* NaZnAs (sodium zinc arsenide) [P4/nmm, tetragonal]: r2SCAN magnetic moment 0.00 Bohr magnetons per atom
* LiTaO₂ (lithium tantalum oxide) [P6₃/mmc, hexagonal]: PBE magnetic moment 0.00 Bohr magnetons per atom
* Li₂CdGe (lithium cadmium germanide) [F4̄3m, cubic]: PBEsol magnetic moment 0.00 Bohr magnetons per atom
* vacancy-ordered double perovskite rubidium hexachlorozirconate: r2SCAN+rVV10 magnetic moment 0.00 Bohr magnetons per atom
* Li₂SiCl₆ [Fm3̄m, cubic]: r2SCAN magnetic moment 0.00 Bohr magnetons per atom
* Zr7Zn [C2]: PBEsol magnetic moment 0.00 Bohr magnetons per atom
* skutterudite Rh₂Ge₃S₃: r2SCAN magnetic moment 0.00 Bohr magnetons per atom
* Sr₃UN₄ (strontium uranium nitride) [Fmm2, orthorhombic]: r2SCAN magnetic moment 0.00 Bohr magnetons per atom
* LaYGeI₂ [R3m, rhombohedral]: BEEF-vdW magnetic moment 0.00 Bohr magnetons per atom
* Cu2MoSe4 [I-42m]: r2SCAN+rVV10 magnetic moment 0.00 Bohr magnetons per atom
* Ba₃SrBi₂O₉ (barium strontium bismuth oxide) [P3̄m1, trigonal]: r2SCAN magnetic moment 0.00 Bohr magnetons per atom
* LaF3 [P-3c1]: r2SCAN magnetic moment 0.00 Bohr magnetons per atom